compound & space group & method & result \\
\hline
Pt2AuIn & Cmmm & DFT (r2SCAN) & volume of the conventional unit cell (8 atoms) 135.0 Å³ \\
FeB2 & Pmma & DFT (r2SCAN) & volume of the conventional unit cell 92.76 Å³; number of atoms in the cell 12 \\
β-tellurium trioxide & - & r²SCAN+rVV10 & volume of the conventional unit cell (hexagonal axes) 272.4 Å³; number of formula units Z 6 \\
Ca2MgN2 & C2/m, monoclinic & AM05 & volume of the conventional unit cell (Z = 4) 342.2 Å³ \\
Ni5MnO6 & P3112 & r²SCAN+U & volume of the conventional unit cell 339.1 Å³; number of formula units Z 3 \\
HgGeSe & Pmn21, orthorhombic & r²SCAN+rVV10 & volume of the conventional unit cell (6 atoms) 157.7 Å³ \\
Na2LiTaS4 & P-42m, tetragonal & optB86b-vdW & volume of the conventional unit cell 280.2 Å³; number of atoms in the cell 8; volume per atom 35.03 Å³ \\
AuCu3-type ScIn3 & Pm-3m & DFT (r2SCAN) & volume of the conventional unit cell (Z = 1) 90.41 Å³; volume per atom 22.60 Å³ \\